First-principles data

We ran r2SCAN on LaRu₂As₂ (I4/mmm) and found that its total magnetic moment is 0.00 μB per formula unit.
We ran r²SCAN+rVV10 on Tl₃AsTe₃ (P1) and found that its total magnetic moment is 0.00 μB per formula unit.
We ran r2SCAN on half-Heusler ScPtSb (F4̄3m) and found that its total magnetic moment is 0.00 μB per formula unit.
When IrGa₃ (Cmcm) is calculated with r2SCAN, the total magnetic moment is 0.00 μB per formula unit.
We ran r2SCAN on UOTe (P4/nmm) and found that its total magnetic moment is 2.02 μB per formula unit.
When CuGaSeS (I2₁2₁2₁) is calculated with r²SCAN+rVV10, the total magnetic moment is 0.00 μB per formula unit.
When Li₁₄Ba₂Pt₃ (R32) is calculated with r2SCAN, the total magnetic moment is 0.00 μB per formula unit.
We ran r²SCAN+rVV10 on Th2CF (R-3m) and found that its total magnetic moment is 0.00 μB per formula unit.